Calculated properties

rock-salt neodymium monoselenide (space group Fm-3m) / PBE+U (remark: other calculations of this phase find no net moment) / magnetic moment per formula unit 3.20 μB